First-principles data

Task: estimate the r2SCAN+rVV10 result for potassium hexafluorovanadate(V) [R-3, No. 148].
Answer: unit cell volume (hexagonal axes) 319.0 Å³, number of formula units Z 3 and volume per atom 13.29 Å³

Task: estimate the PBEsol result for RuRh2CoAl4 [P4mm, No. 99].
Answer: unit cell volume 101.6 Å³, number of atoms in the cell 8 and volume per atom 12.70 Å³

Q: What does PBEsol give for In3GaN3Sb [Cm, No. 8]?
A: The unit cell volume (Z = 2) is 309.7 Å³.

Task: estimate the r²SCAN result for Li3YAs2 [P-3m1].
Answer: unit cell volume 104.8 Å³ and number of atoms in the cell 6